| formula | space group | case | theory | remark | result |
|---|---|---|---|---|---|
| Bi2S3 | R-3c | holes | HSE06 + SOC | - | Seebeck coefficient α for a doping density of 1e+18/cm³ at 600 K 496 μV/K; Seebeck coefficient α for a doping density of 1e+19/cm³ at 600 K 300 μV/K; Seebeck coefficient α for a doping density of 1e+20/cm³ at 600 K 120 μV/K |
| orthorhombic perovskite CaZrS3 | - | n-type carriers | HSE06 + SOC | - | Seebeck coefficient α for a doping density of 1e+18/cm³ at 600 K -672 μV/K; Seebeck coefficient α for a doping density of 1e+19/cm³ at 600 K -475 μV/K; Seebeck coefficient α for a doping density of 1e+20/cm³ at 600 K -282 μV/K; Seebeck coefficient α for a doping density of 1e+21/cm³ at 600 K -104 μV/K |
| ErSCl | Pmmn | n-type carriers | r2SCAN + SOC | - | Seebeck coefficient α for a doping density of 1e+18/cm³ at 600 K -693 μV/K; Seebeck coefficient α for a doping density of 1e+19/cm³ at 600 K -496 μV/K; Seebeck coefficient α for a doping density of 1e+20/cm³ at 600 K -306 μV/K; Seebeck coefficient α for a doping density of 1e+21/cm³ at 600 K -144 μV/K |
| MgZrN2 | I41/amd | holes | r2SCAN + SOC | The undoped crystal's own electrons and holes change the coefficient by 10 μV/K or more up to 10¹⁸ per cm³ at 900 K, and the second set's often at heavier doping and lower temperature too. Those values hang on the gap, and on giving electrons and holes the same relaxation time. r2SCAN usually makes a gap too narrow. HSE06 gives these bands a gap of 1.57 eV | Seebeck coefficient α for a doping density of 1e+18/cm³ at 600 K 636 μV/K; Seebeck coefficient α for a doping density of 1e+19/cm³ at 600 K 439 μV/K; Seebeck coefficient α for a doping density of 1e+20/cm³ at 600 K 251 μV/K; Seebeck coefficient α for a doping density of 1e+21/cm³ at 600 K 104 μV/K |
| half-Heusler LiInSn | F-43m | holes | r2SCAN + SOC | The undoped crystal's own electrons and holes change the coefficient by 10 μV/K or more up to 10²⁰ per cm³ at 300 K, up to 10²⁰ at 600 K and up to 10²⁰ at 900 K, and the second set's often at heavier doping and lower temperature too. Those values, of which some even have their sign reversed, hang on the overlap, and on giving electrons and holes the same relaxation time. r2SCAN can close a real gap. HSE06 gives these bands no gap | Seebeck coefficient α for a doping density of 1e+18/cm³ at 600 K -30 μV/K; Seebeck coefficient α for a doping density of 1e+19/cm³ at 600 K -27 μV/K; Seebeck coefficient α for a doping density of 1e+20/cm³ at 600 K 2 μV/K; Seebeck coefficient α for a doping density of 1e+21/cm³ at 600 K 39 μV/K |
| ordered Ga0.5Al0.5F3 | R-3 | holes | r2SCAN + SOC | The holes are so heavy that they may hop rather than move in bands, which the calculation assumes | Seebeck coefficient α for a doping density of 1e+18/cm³ at 600 K 898 μV/K; Seebeck coefficient α for a doping density of 1e+19/cm³ at 600 K 699 μV/K; Seebeck coefficient α for a doping density of 1e+20/cm³ at 600 K 501 μV/K; Seebeck coefficient α for a doping density of 1e+21/cm³ at 600 K 303 μV/K |
| Ca2Sc2Si2O | I4/mmm | holes | r2SCAN + SOC | The undoped crystal's own electrons and holes change the coefficient by 10 μV/K or more up to 10²⁰ per cm³ at 300 K, up to 10²⁰ at 600 K and up to 10²¹ at 900 K, and the second set's often at heavier doping and lower temperature too. Those values, of which some even have their sign reversed, hang on the overlap, and on giving electrons and holes the same relaxation time. r2SCAN can close a real gap | Seebeck coefficient α for a doping density of 1e+18/cm³ at 600 K -15 μV/K; Seebeck coefficient α for a doping density of 1e+19/cm³ at 600 K -14 μV/K; Seebeck coefficient α for a doping density of 1e+20/cm³ at 600 K -5 μV/K; Seebeck coefficient α for a doping density of 1e+21/cm³ at 600 K 33 μV/K |
| α-MoO3 | Pnma | n-type carriers | r2SCAN + SOC | - | Seebeck coefficient α for a doping density of 1e+18/cm³ at 600 K -690 μV/K; Seebeck coefficient α for a doping density of 1e+19/cm³ at 600 K -492 μV/K; Seebeck coefficient α for a doping density of 1e+20/cm³ at 600 K -296 μV/K; Seebeck coefficient α for a doping density of 1e+21/cm³ at 600 K -116 μV/K |